First-principles data

r²SCAN predicts that Ti5Pd4P4 (space group No. 87) has an interband imaginary permittivity ε″ at 0.5 eV of 67, an interband imaginary permittivity ε″ at 0.75 eV of 48, an interband imaginary permittivity ε″ at 1 eV of 29, an interband imaginary permittivity ε″ at 1.25 eV of 28, an interband imaginary permittivity ε″ at 1.5 eV of 28 and an interband imaginary permittivity ε″ at 2 eV of 19.
r2SCAN+rVV10 gives BaAuSe3 (space group No. 11) an interband imaginary permittivity ε″ at 0.5 eV of 2.2, an interband imaginary permittivity ε″ at 0.75 eV of 1.1, an interband imaginary permittivity ε″ at 1 eV of 1.8, an interband imaginary permittivity ε″ at 1.25 eV of 3.1, an interband imaginary permittivity ε″ at 1.5 eV of 3.2 and an interband imaginary permittivity ε″ at 2 eV of 3.6.
r2SCAN+rVV10 gives Ba2PdS3 (space group No. 71) an interband imaginary permittivity ε″ at 0.5 eV of 0.72, an interband imaginary permittivity ε″ at 0.75 eV of 2.9, an interband imaginary permittivity ε″ at 1 eV of 4.7, an interband imaginary permittivity ε″ at 1.25 eV of 5.9, an interband imaginary permittivity ε″ at 1.5 eV of 2.7 and an interband imaginary permittivity ε″ at 2 eV of 1.7.
r²SCAN predicts that CaCo2Ga (space group No. 194) has an interband imaginary permittivity ε″ at 0.5 eV of 2.0, an interband imaginary permittivity ε″ at 0.75 eV of 6.2, an interband imaginary permittivity ε″ at 1 eV of 11, an interband imaginary permittivity ε″ at 1.25 eV of 21, an interband imaginary permittivity ε″ at 1.5 eV of 22 and an interband imaginary permittivity ε″ at 2 eV of 11.
r²SCAN predicts that Pr3Os (space group Pnma) has an interband imaginary permittivity ε″ at 0.5 eV of 89, an interband imaginary permittivity ε″ at 0.75 eV of 60, an interband imaginary permittivity ε″ at 1 eV of 39, an interband imaginary permittivity ε″ at 1.25 eV of 32, an interband imaginary permittivity ε″ at 1.5 eV of 27 and an interband imaginary permittivity ε″ at 2 eV of 24.
r²SCAN gives MgFeRhIr (space group No. 216) an interband imaginary permittivity ε″ at 3 eV of 18 and an interband imaginary permittivity ε″ at 5 eV of 5.9.
r²SCAN gives Hf2MnB2 (space group No. 127) an interband imaginary permittivity ε″ at 3 eV of 16 and an interband imaginary permittivity ε″ at 5 eV of 9.2.
r²SCAN gives Sc4GaSiN2 (space group No. 187) an interband imaginary permittivity ε″ at 0.5 eV of 25, an interband imaginary permittivity ε″ at 0.75 eV of 18, an interband imaginary permittivity ε″ at 1 eV of 22, an interband imaginary permittivity ε″ at 1.25 eV of 44, an interband imaginary permittivity ε″ at 1.5 eV of 20 and an interband imaginary permittivity ε″ at 2 eV of 12.
r²SCAN predicts that SrCaAuZn (space group No. 38) has an interband imaginary permittivity ε″ at 0.5 eV of 76, an interband imaginary permittivity ε″ at 0.75 eV of 46, an interband imaginary permittivity ε″ at 1 eV of 27, an interband imaginary permittivity ε″ at 1.25 eV of 19, an interband imaginary permittivity ε″ at 1.5 eV of 16 and an interband imaginary permittivity ε″ at 2 eV of 6.7.
r2SCAN+U+rVV10 gives K2CrI4 (space group No. 139) an interband imaginary permittivity ε″ at 3 eV of 0.36 and an interband imaginary permittivity ε″ at 5 eV of 3.5.
r²SCAN gives TiNbPtAl (space group No. 47) an interband imaginary permittivity ε″ at 3 eV of 12 and an interband imaginary permittivity ε″ at 5 eV of 7.6.
r²SCAN predicts that Mg2Ag2Zn15 (space group No. 166) has an interband imaginary permittivity ε″ at 0.5 eV of 164, an interband imaginary permittivity ε″ at 0.75 eV of 79, an interband imaginary permittivity ε″ at 1 eV of 57, an interband imaginary permittivity ε″ at 1.25 eV of 42, an interband imaginary permittivity ε″ at 1.5 eV of 32 and an interband imaginary permittivity ε″ at 2 eV of 34.
r²SCAN predicts that La2Pd5Pt5 (space group No. 47) has an interband imaginary permittivity ε″ at 0.5 eV of 55, an interband imaginary permittivity ε″ at 0.75 eV of 24, an interband imaginary permittivity ε″ at 1 eV of 32, an interband imaginary permittivity ε″ at 1.25 eV of 34, an interband imaginary permittivity ε″ at 1.5 eV of 34 and an interband imaginary permittivity ε″ at 2 eV of 24.
r²SCAN gives Sr2MgZn2 (space group No. 127) an interband imaginary permittivity ε″ at 0.5 eV of 62, an interband imaginary permittivity ε″ at 0.75 eV of 42, an interband imaginary permittivity ε″ at 1 eV of 30, an interband imaginary permittivity ε″ at 1.25 eV of 19, an interband imaginary permittivity ε″ at 1.5 eV of 10 and an interband imaginary permittivity ε″ at 2 eV of 5.6.
r²SCAN predicts that Ca2AlGe2 (space group No. 127) has an interband imaginary permittivity ε″ at 0.5 eV of 23, an interband imaginary permittivity ε″ at 0.75 eV of 12, an interband imaginary permittivity ε″ at 1 eV of 21, an interband imaginary permittivity ε″ at 1.25 eV of 28, an interband imaginary permittivity ε″ at 1.5 eV of 17 and an interband imaginary permittivity ε″ at 2 eV of 21.
r²SCAN predicts that Ca2PtGa3 (space group No. 194) has an interband imaginary permittivity ε″ at 0.5 eV of 29, an interband imaginary permittivity ε″ at 0.75 eV of 24, an interband imaginary permittivity ε″ at 1 eV of 29, an interband imaginary permittivity ε″ at 1.25 eV of 29, an interband imaginary permittivity ε″ at 1.5 eV of 28 and an interband imaginary permittivity ε″ at 2 eV of 22.
r²SCAN gives Mg6RhAu5 (space group No. 65) an interband imaginary permittivity ε″ at 0.5 eV of 74, an interband imaginary permittivity ε″ at 0.75 eV of 44, an interband imaginary permittivity ε″ at 1 eV of 30, an interband imaginary permittivity ε″ at 1.25 eV of 24, an interband imaginary permittivity ε″ at 1.5 eV of 19 and an interband imaginary permittivity ε″ at 2 eV of 16.
r²SCAN gives Sc8CoGa3 (space group P63mc) an interband imaginary permittivity ε″ at 3 eV of 13 and an interband imaginary permittivity ε″ at 5 eV of 6.6.
r²SCAN predicts that Ba5Al5Sb (space group P-6m2) has an interband imaginary permittivity ε″ at 0.5 eV of 24, an interband imaginary permittivity ε″ at 0.75 eV of 14, an interband imaginary permittivity ε″ at 1 eV of 25, an interband imaginary permittivity ε″ at 1.25 eV of 28, an interband imaginary permittivity ε″ at 1.5 eV of 26 and an interband imaginary permittivity ε″ at 2 eV of 17.
r²SCAN gives Ca2YZn4Si4 (space group Immm) an interband imaginary permittivity ε″ at 0.5 eV of 22, an interband imaginary permittivity ε″ at 0.75 eV of 14, an interband imaginary permittivity ε″ at 1 eV of 13, an interband imaginary permittivity ε″ at 1.25 eV of 13, an interband imaginary permittivity ε″ at 1.5 eV of 15 and an interband imaginary permittivity ε″ at 2 eV of 15.
r²SCAN gives SrPdAgSn2 (space group No. 119) an interband imaginary permittivity ε″ at 0.5 eV of 35, an interband imaginary permittivity ε″ at 0.75 eV of 15, an interband imaginary permittivity ε″ at 1 eV of 12, an interband imaginary permittivity ε″ at 1.25 eV of 11, an interband imaginary permittivity ε″ at 1.5 eV of 9.9 and an interband imaginary permittivity ε″ at 2 eV of 7.0.
r²SCAN predicts that Os4Al13 (space group No. 12) has an interband imaginary permittivity ε″ at 3 eV of 12 and an interband imaginary permittivity ε″ at 5 eV of 18.
r²SCAN predicts that FeIrAl2 (space group P4/mmm) has an interband imaginary permittivity ε″ at 0.5 eV of 15, an interband imaginary permittivity ε″ at 0.75 eV of 22, an interband imaginary permittivity ε″ at 1 eV of 25, an interband imaginary permittivity ε″ at 1.25 eV of 34, an interband imaginary permittivity ε″ at 1.5 eV of 31 and an interband imaginary permittivity ε″ at 2 eV of 18.
r²SCAN predicts that gallium (space group No. 63) has an interband imaginary permittivity ε″ at 0.5 eV of 20, an interband imaginary permittivity ε″ at 0.75 eV of 33, an interband imaginary permittivity ε″ at 1 eV of 56, an interband imaginary permittivity ε″ at 1.25 eV of 41, an interband imaginary permittivity ε″ at 1.5 eV of 40 and an interband imaginary permittivity ε″ at 2 eV of 44.
r²SCAN predicts that Y4Pt2O (space group P21/m) has an interband imaginary permittivity ε″ at 0.5 eV of 73, an interband imaginary permittivity ε″ at 0.75 eV of 45, an interband imaginary permittivity ε″ at 1 eV of 28, an interband imaginary permittivity ε″ at 1.25 eV of 23, an interband imaginary permittivity ε″ at 1.5 eV of 17 and an interband imaginary permittivity ε″ at 2 eV of 11.
r²SCAN gives Ag3In (space group No. 194) an interband imaginary permittivity ε″ at 3 eV of 5.5 and an interband imaginary permittivity ε″ at 5 eV of 3.4.
r²SCAN predicts that Au4SnSb (space group No. 1) has an interband imaginary permittivity ε″ at 0.5 eV of 88, an interband imaginary permittivity ε″ at 0.75 eV of 63, an interband imaginary permittivity ε″ at 1 eV of 46, an interband imaginary permittivity ε″ at 1.25 eV of 34, an interband imaginary permittivity ε″ at 1.5 eV of 33 and an interband imaginary permittivity ε″ at 2 eV of 21.
r²SCAN gives Nb5Se4 (space group No. 87) an interband imaginary permittivity ε″ at 0.5 eV of 74, an interband imaginary permittivity ε″ at 0.75 eV of 51, an interband imaginary permittivity ε″ at 1 eV of 36, an interband imaginary permittivity ε″ at 1.25 eV of 22, an interband imaginary permittivity ε″ at 1.5 eV of 19 and an interband imaginary permittivity ε″ at 2 eV of 18.
r²SCAN gives AgCuGeF6 (space group No. 163) an interband imaginary permittivity ε″ at 3 eV of 0.21 and an interband imaginary permittivity ε″ at 5 eV of 0.23.
r²SCAN predicts that Sr3Zn2Al4 (space group No. 12) has an interband imaginary permittivity ε″ at 3 eV of 12 and an interband imaginary permittivity ε″ at 5 eV of 3.7.
r²SCAN gives Sc8P3Se4 (space group No. 12) an interband imaginary permittivity ε″ at 3 eV of 7.2 and an interband imaginary permittivity ε″ at 5 eV of 8.0.
r²SCAN predicts that KNi2P2 (space group No. 12) has an interband imaginary permittivity ε″ at 0.5 eV of 6.2, an interband imaginary permittivity ε″ at 0.75 eV of 7.5, an interband imaginary permittivity ε″ at 1 eV of 8.1, an interband imaginary permittivity ε″ at 1.25 eV of 9.2, an interband imaginary permittivity ε″ at 1.5 eV of 12 and an interband imaginary permittivity ε″ at 2 eV of 16.